Q: What does HSE06 give for Cs$_2$AgAs$_2$O$_7$ [#44]?
A: The Heyd–Scuseria–Ernzerhof (HSE06) energy gap E$_g$ is 2.26 eV.

Task: estimate the r2SCAN result for Zr$_2$CoRu$_5$B$_2$ [#127].
Answer: modulus of elasticity in shear 127 GPa and tensile modulus 326 GPa

Task: estimate the r2SCAN result for ScNiSi$_2$ [#71].
Answer: incompressibility 136 GPa

Task: estimate the r2SCAN+rVV10 result for Mg$_3$P$_2$ [#164].
Answer: ε$_s$ 20